## TiTaNbPd (F-43m, No. 216)
r²SCAN results
states at the Fermi level per eV per atom of its element (Ti 3d): 0.49
states at the Fermi level per eV per atom of its element (Ta 5d): 0.42
states at the Fermi level per eV per atom of its element (Nb 4d): 0.37
states at the Fermi level per eV per atom of its element (Pd 4d): 0.28

## rhombohedral ZnCO₃(10-14) covered by rhombohedral Bi₄Te₃(10-14)
r2SCAN+rVV10 results
work of separation: 0.339 J/m²
shortest distance across: 2.73 Å
interface dipole: -0.569 eV

## V₂Te₂O₇F₂ (P-1, No. 2)
r2SCAN+U+rVV10 results
energy of formation: -2.0 eV per atom

## TaNiPt₂ (Pmmn, No. 59)
r²SCAN results
energy of formation: -0.7 eV per atom

## Ag₅GaBr₈ (I-4m2, No. 119)
r2SCAN+rVV10 results
energy above hull: 78 meV/atom
cohesive energy: 2.69 eV/atom
density: 4.72 g/cm³

## Au₁₃Cu₂ (P-1, No. 2), Zn substituting for Au (site 6 of 7), 1 in 26
SG4 results
remark: doubtful: it includes the strain energy of another functional's geometry
substitution energy: -0.6 eV

## Cs₃Ag₃P₂ (R-3m, No. 166)
r2SCAN+rVV10 results
bulk modulus: 26 GPa

## C₆H₁₃O₃PSe (Cc, No. 9)
HSE results
calculated band gap: 5.5 eV

## Hf₄RhCu (P4/mmm, No. 123), on the lattice of Hf4RhAu
GGA-PBEsol results
resistivity from phonons at 300 K (in the basal plane): 22.36 μΩ cm
resistivity from phonons at 300 K (along c): 50.67 μΩ cm
electron-phonon coupling constant λ: 0.312
electrons' mean free path at 300 K: 6.647 nm

## Mg₃Pt₁₂Cu (P4/mmm, No. 123)
r²SCAN results
reflectance (450 nm): 63 %
reflectance (550 nm): 66 %
reflectance (633 nm): 69 %
reflectance (650 nm): 70 %

## PbDyCuSe₃ (Pnma, No. 62)
r²SCAN results
remark: without LO-TO splitting
top optical phonon: 202 cm⁻¹

## 6H-ZnS, Cd substituting for Zn (site 1 of 3), 1 in 24
GGA-PBEsol results
calculated widest gap near the Fermi level: 2.022 eV
calculated gap between filled and empty levels: 2.022 eV
experimental value: undoped ZnS (6H, P63mc): band gap = 3.84 eV